Calculated properties

Compound & Space group & Method & Result \\
\hline
Sr$_2$FeO$_3$ & No. 71 & r²SCAN+rVV10 & cell volume 177.2 Å³; number of atoms in the cell 12; volume per atom 14.77 Å³ \\
SnPtS$_2$Se$_2$ & No. 12 & PET-OMat-S+D3(BJ) (machine-learned potential) & cell volume (12 atoms) 267.2 Å³ \\
NbWMo & No. 156 & r²SCAN+SOC & cell volume (3 atoms) 49.17 Å³ \\
W$_2$GeSi$_3$ & No. 99 & PET-MAD-S 1.6 (machine-learned potential) & cell volume (6 atoms) 82.54 Å³; volume per atom 13.76 Å³ \\